* HfNAt (Pmmn): HSE06+D3(BJ) unit cell volume 140.9 Å³, number of formula units Z 2
* lithium ruthenium molybdenum oxide (LiRuMoO₆) (R3): r2SCAN volume of the conventional unit cell (hexagonal axes) 295.9 Å³, number of atoms in the cell 27